Computed values

- YCr(PO₄)₂ in P3̄m1: hybrid DFT (HSE06) theoretical band gap 5.19 eV
- PbGe₅ in P2₁/m: r²SCAN-L theoretical band gap 0.00 eV